DFT results

crystal & theory & remark & result \\
\hline
PbZrO$_{3}$/SrSnO$_{3}$ heterostructure, coherently strained to (001)-oriented SrSnO$_{3}$ & a dielectric-dependent hybrid+SOC & this method failed a lab check: barrier for electrons & electron barrier from the first layer into the second -0.545 eV \\
Ga$_{0.1875}$In$_{0.8125}$As/In$_{0.6875}$Al$_{0.3125}$As$_{0.125}$P$_{0.875}$ heterostructure, coherently strained to (001)-oriented In$_{0.625}$Al$_{0.375}$As & HSE06+SOC & - & electron barrier from the first layer into the second 0.783 eV; hole barrier from the first layer into the second 0.446 eV; calculated first layer's gap 0.412 eV; calculated second layer's gap 1.64 eV \\